crystal  symmetry  experiment  method  result
Sc₄RuPd₃  P4/mmm, No. 123  -  r²SCAN  electron–phonon mass-enhancement parameter λ 0.22; share of the total EPC constant due to the three lowest-frequency phonon branches 34 %; superconducting Tc 0.00 K; anisotropic Tc 0.00 K; renormalized Sommerfeld coefficient γ0(1 + λep) 10 mJ/(K² mol of formula units); Fermi-level density of states g(EF) summed over spin 0.45 per eV per atom
CsCl-type HoRh  -  -  r²SCAN  electron–phonon mass-enhancement parameter λ 0.11; share of the total EPC constant due to the three lowest-frequency phonon branches 70 %; superconducting transition temperature neglecting 4f magnetic moments 0.00 K; anisotropic superconducting Tc neglecting 4f magnetic moments 0.00 K; renormalized Sommerfeld coefficient γ0(1 + λep) 2.3 mJ/(K² mol of formula units); Fermi-level density of states g(EF) summed over spin 0.43 per eV per atom
BaMg₂  P6₃/mmc, No. 194  -  r²SCAN  electron–phonon mass-enhancement parameter λ 0.41; share of the total EPC constant due to the three lowest-frequency phonon branches 21 %; superconducting Tc 0.21 K; anisotropic Tc 0.23 K; superconducting transition temperature from the McMillan formula 0.26 K; Allen–Dynes Tc 0.26 K
NbMnFe₄  F4̄3m, No. 216  -  GGA-PBEsol  electron-phonon coupling strength in the minority spin channel 0.49; minority-spin transport electron-phonon coupling constant 0.48
BaLa₂Te₃  P3̄m1, No. 164  -  r²SCAN  electron–phonon mass-enhancement parameter λ 0.31; share of the total EPC constant due to the three lowest-frequency phonon branches 21 %; superconducting Tc 0.00 K; anisotropic Tc 0.00 K; renormalized Sommerfeld coefficient γ0(1 + λep) 9.4 mJ/(K² mol of formula units); Fermi-level density of states g(EF) summed over spin 0.51 per eV per atom
LaIr₂  Fd3̄m, No. 227  superconducting temperature = 0.48 K  PBEsol with spin–orbit coupling  electron–phonon mass-enhancement parameter λ 0.47; share of the total EPC constant due to the three lowest-frequency phonon branches 22 %; superconducting Tc 0.61 K; anisotropic Tc 0.74 K; superconducting transition temperature from the McMillan formula 0.68 K; Allen–Dynes Tc 0.69 K
Mo  Im-3m  electron–phonon coupling constant = 0.41 (bcc, by McMillan's formula, Coulomb pseudopotential taken as 0.13), superconducting temperature = 0.92 K (bcc, bulk)  r²SCAN  electron–phonon mass-enhancement parameter λ 0.43; superconducting Tc 0.69 K; anisotropic Tc 0.99 K; superconducting transition temperature from the McMillan formula 0.76 K; Allen–Dynes Tc 0.78 K; SC gap 0.10 meV
TaTe₃  Cmcm, No. 63  -  PBEsol with spin–orbit coupling  electron–phonon mass-enhancement parameter λ 0.39; share of the total EPC constant due to the three lowest-frequency phonon branches 20 %; superconducting Tc 0.17 K; anisotropic Tc 0.18 K; superconducting transition temperature from the McMillan formula 0.21 K; Allen–Dynes Tc 0.21 K
Nb2W3Mo2  R-3m  -  r²SCAN  electron–phonon mass-enhancement parameter λ 0.23; share of the total EPC constant due to the three lowest-frequency phonon branches 18 %; superconducting Tc 0.00 K; anisotropic Tc 0.00 K; renormalized Sommerfeld coefficient γ0(1 + λep) 8.7 mJ/(K² mol of formula units); Fermi-level density of states g(EF) summed over spin 0.43 per eV per atom
Ba₅Al₅Sn  P6̄m2, No. 187  -  PBEsol with spin–orbit coupling  electron–phonon mass-enhancement parameter λ 0.35; share of the total EPC constant due to the three lowest-frequency phonon branches 15 %; superconducting Tc 0.00 K; anisotropic Tc 0.00 K; renormalized Sommerfeld coefficient γ0(1 + λep) 12 mJ/(K² mol of formula units); Fermi-level density of states g(EF) summed over spin 0.34 per eV per atom
Ti₄As₃  I4̄3d, No. 220  -  r²SCAN  electron–phonon mass-enhancement parameter λ 0.77; share of the total EPC constant due to the three lowest-frequency phonon branches 12 %; superconducting Tc 7.5 K; anisotropic Tc 9.0 K; superconducting transition temperature from the McMillan formula 8.0 K; Allen–Dynes Tc 8.3 K